Calculated properties

crystal  symmetry  case  method  result
ScGaN2  C2/m, #12  -  r²SCAN  lattice parameter along the a axis 10.24 Å; length of lattice vector b 3.093 Å; c-axis lattice parameter 5.350 Å
K5PdO2I  P4/mmm, #123  -  r2SCAN+rVV10  heat of formation -1.16 eV per atom
Ba2LaIrO6  P42/m, #84  -  r²SCAN  avg. Bader charge (Ba) 1.58 e; avg. Bader charge (La) 2.06 e; avg. Bader charge (Ir) 2.07 e; avg. Bader charge (O) -1.22 e
Fr2LuAgI6  Fm-3m, #225  -  r2SCAN+SOC  directionally averaged hole effective mass (harmonic mean) 0.546 m0
GeSi3C  R3m, #160  Co-for-Si substitution (site 3 of 6), site fraction 1/18  r2SCAN+rVV10  energy of substitution 0.35 eV
BaPdO3  P63mc  -  r²SCAN  vibrational frequency with the highest IR intensity 458 cm^-1; integrated IR intensity (strongest peak) 1570 km/mol; total infrared intensity 2799 km/mol; ωLO,max 618 cm^-1
VRu7  P-6m2, #187  -  HSE  theoretical band gap 0.00 eV
Bi2TeO6  Cmce, #64  -  r²SCAN  band gap pressure coefficient 30.5 meV/GPa; theoretical band-gap deformation potential dE_g/d ln V -3.54 eV; theoretical logarithmic volume derivative of the minimum direct bandgap -3.81 eV; B 116 GPa